First-principles data

EuAuP (P63/mmc) / DFT (r2SCAN) / interband ε_2 at 3 eV 12 / interband ε_2 at 5 eV 8.1
amorphous GeO (atomic ratio Ge:O = 33.3:66.7), O-site P (P_O), averaged across sites, E_F - E_VBM = 0 eV, reservoirs: black phosphorus and O2 molecules / DFT (r2SCAN) (remark: the same calculation in HSE06 failed its lab check; a learned potential made the glass) / defect formation energy (q = +1) 1.92 eV / defect formation energy (q = 0) 4.36 eV / defect formation energy (q = -1) 7.31 eV
KSbF6 (Fm-3m), ε_[001] = +0.5%, uniaxial / DFT-PBEsol / calculated lowest direct bandgap 5.358 eV
Pt2GeSi (Pmc21), neutral Pt vacancy (site 2 of 4), 32-atom cell, from the pure elements / hybrid DFT (HSE06) (remark: doubtful: it includes the strain energy of another functional's geometry) / E_f 1.84 eV
HfSn3O8 (P422) / r2SCAN+SOC / average volume per atom 11.1 A^3/atom
Ta3NiB7 (Cmcm) / DFT (r2SCAN) / d_NN(B–B) 1.68 angstrom / nearest-neighbour bond length d(Ni–B) 2.16 angstrom / nearest-neighbour bond length d(Ta–B) 2.36 angstrom
La3Co2Si4 (C2/m) / DFT (r2SCAN) / average volume per atom 20.2 A^3/atom
alpha-Sn (Fd-3m) / r2SCAN+rVV10, with independent particles / imaginary part of the film's refractive index at 193 nm 1.94 / thin-film refractive index (n) at λ = 193 nm 0.59 / absorber thickness for OD = 3 at λ = 193 nm 60 nm
Sr3GaP3 (Cmce), calculated at 300 K / r2SCAN+rVV10 / median heat-carrier MFP 56 nm / median velocity of the phonons responsible for heat conduction 2.5 km s⁻¹ / τ_median of heat-conducting phonons 19 ps
chalcopyrite BeSiSb2 (I-42d) / HSEsol / calculated direct band gap 1.26 eV / calculated energy gap including spin-orbit interaction 0.65 eV / density 4.89 g/cm^3 / decomposition energy ΔE_d (compound minus competing phases) 27 meV per atom
bixbyite In2O3 (Ia-3), Mg on In's site next to a vacancy of O / PBE0 / trap level E_t − E_v (2+/1+) 0.54 eV
Co4Ta2O9 (P-3c1) / r2SCAN+U shifted to the HSE06 gap / refractive index extrapolated to infinite wavelength 2.11 / electronic contribution to the dielectric constant 4.46 / refractive index at 589 nm 2.17 / Δn (long-wavelength limit) 0.081 / refractive-index anisotropy at 589 nm 0.089 / Abbe coefficient 28
BaZr(BO3)2 (R-3), N on O's site, in the growth that favours it most / r2SCAN with HSE06 band edges / formation energy E_f of the defect with charge +1 for a Fermi level at the top of the valence band 1.42 eV / formation energy E_f of the defect with charge 0 for a Fermi level at the top of the valence band 2.58 eV / formation energy E_f of the defect with charge -1 for a Fermi level at the top of the valence band 5.04 eV
Cu3MgFe2O8 (R-3m), calculated at 300 K / r2SCAN+U (remark: metallic, and in good metals electrons carry most of the heat; the lattice part leaves out scattering by electrons, so may be too high) / intragranular κ_lat along the a axis (grain size 100 nm) 6.4 W/(m K) / intragranular κ_lat along the b axis (grain size 100 nm) 6.4 W/(m K) / lattice thermal conductivity along the c axis within a single 100 nm grain 7.1 W/(m K)
AgAl2O3I (Cm) / SevenNet-0 (machine-learned potential) (remark: doubtful: it relaxed to a cell whose proportions differ from the given one's by over 8%) / average volume per atom 16.7 A^3/atom
TaVGeC (P63mc) / DFT (r2SCAN) / nearest-neighbour bond length d(V–C) 2.07 angstrom / nearest-neighbour bond length d(Ta–C) 2.18 angstrom / nearest-neighbour bond length d(V–Ge) 2.58 angstrom
1T-ZrS2, valence-band holes / r2SCAN with spin–orbit coupling (remark: The undoped crystal's own electrons and holes change the coefficient by 10 μV/K or more up to 10¹⁸ per cm³ at 900 K, and the second set's often at heavier doping and lower temperature too. Those values hang on the gap, and on giving electrons and holes the same relaxation time. r2SCAN usually makes a gap too narrow. HSE06 gives these bands a gap of 1.66 eV) / S at carrier concentration 1e+18 cm⁻³ and T = 300 K 581 uV/K / S at carrier concentration 1e+19 cm⁻³ and T = 300 K 383 uV/K / S at carrier concentration 1e+20 cm⁻³ and T = 300 K 185 uV/K / S at carrier concentration 1e+21 cm⁻³ and T = 300 K 43 uV/K
Co3Ni2 (P-3m1) / DFT (LDA) (remark: doubtful: it includes the strain energy of another functional's geometry) / formation energy 0.07 eV atom⁻¹
WRuCoSi3 (Pmm2) / PET-OMat-S (machine-learned potential) (remark: without LO-TO splitting) / highest optical phonon frequency at Γ 349 cm^-1
c-BN, N-site S neighboring the H interstitial (S_N–H_i) / hybrid DFT (HSE06) (remark: S_N–H_i(+2) is lower with its parts further apart) / total magnetization for charge state q = +2 0 μ_B
CsPbI2Cl (P4/mmm) / r2SCAN+rVV10 / average net Bader charge per Cs atom 0.88 e / average net Bader charge per Pb atom 1.12 e / average net Bader charge per I atom -0.63 e / average net Bader charge per Cl atom -0.74 e
HfIr3Zn2 (Cmmm) / DFT (r2SCAN) / unscreened plasma frequency 4.60 eV / root mean square (RMS) electron velocity on the Fermi surface 8.08 ×10⁵ m/s / ρ_0 × λ 19.2 ×10⁻¹⁶ Ω m² / minimum plasma frequency 4.27 eV / ω_p,max 4.93 eV / best-axis ρλ 17.0 ×10⁻¹⁶ Ω m²
Zn2SeTe (Pmmn) / vdW-DF3-opt1 (remark: doubtful: it includes the strain energy of another functional's geometry) / formation energy -0.27 eV atom⁻¹
Ti6RhC4 (Cmcm) / DFT (r2SCAN) / calculated E_g 0.00 eV